Simulation summary

According to PBEsol+DMFT, a 2D sheet of SnV2ZrSe8 (C2) (1L) has a Sommerfeld constant of 50.68 mJ/(mol K²).
According to r2SCAN meta-GGA, Ag2Pd3Sb2 (R-3m) has a hull distance of 56 meV atom⁻¹, an atomization energy per atom of 3.56 eV atom⁻¹, a density of states at the Fermi level of 0.21 per eV per atom, a bare linear specific-heat coefficient γ_b of 3.43 mJ/(mol K²), a crystal density of 10.12 g cm⁻³ and a formation energy per atom including spin-orbit coupling of -0.250 eV atom⁻¹.
According to r2SCAN+rVV10, melt-quenched amorphous Si0.922N0.078:H (10 at.% H, mass density 2.344 g cm⁻³) (remark: a learned potential made the glass) has a vibrational contribution to the entropy at 300 K of 2.18 k_B per atom and an energy of zero-point motion of 78.6 meV atom⁻¹.
At the PBEsol+DMFT level, W6NbTa (Pmmm) (remark: doubtful: the k-mesh, or the interpolation on it, may be too coarse) shows a Sommerfeld constant of 6.376 mJ/(mol K²).
At the PBEsol+DMFT level, VReP2 (P-3m1) shows a Sommerfeld constant of 6.076 mJ/(mol K²).
At the r2SCAN meta-GGA level, Au3Pt2Sc3 (P-62m) shows a hull distance of 26 meV atom⁻¹, an atomization energy per atom of 5.24 eV atom⁻¹, a density of states at the Fermi level of 0.71 per eV per atom, a bare linear specific-heat coefficient γ_b of 13.36 mJ/(mol K²), a crystal density of 12.53 g cm⁻³ and a formation energy per atom including spin-orbit coupling of -1.022 eV atom⁻¹.
According to PBEsol+DMFT, the AlZn4Ti5 (110) surface (P4/mmm) (film thickness 4.0 Å) has a Sommerfeld constant of 117.0 mJ/(mol K²).
According to PBEsol+DMFT, LiNiH3 (Pm-3m) has a Sommerfeld constant of 1.845 mJ/(mol K²).
At the r2SCAN+rVV10 level, AgSn5Te6 (C2/m) shows a hull distance of 13 meV atom⁻¹, an atomization energy per atom of 3.21 eV atom⁻¹, a density of states at the Fermi level of 0.42 per eV per atom, a bare linear specific-heat coefficient γ_b of 11.8 mJ/(mol K²), a crystal density of 6.74 g cm⁻³ and a formation energy per atom including spin-orbit coupling of -0.235 eV atom⁻¹.
At the r2SCAN+rVV10 level, MnCuTe2 (P-4m2) shows a hull distance of 71 meV atom⁻¹, an atomization energy per atom of 3.41 eV atom⁻¹, a density of states at the Fermi level of 0.38 per eV per atom, a bare linear specific-heat coefficient γ_b of 3.60 mJ/(mol K²), a crystal density of 5.69 g cm⁻³ and a formation energy per atom including spin-orbit coupling of -0.254 eV atom⁻¹.
According to GGA-PBEsol, K2HgSnTe4 (I-42m) has a 298.15 K entropy of 398.56 J/(mol K).
According to r2SCAN meta-GGA, Al4NiFe3 (P4/mmm) has a hull distance of 28 meV atom⁻¹, an atomization energy per atom of 4.46 eV atom⁻¹, a density of states at the Fermi level of 0.30 per eV per atom, a bare linear specific-heat coefficient γ_b of 5.68 mJ/(mol K²) and a crystal density of 5.52 g cm⁻³.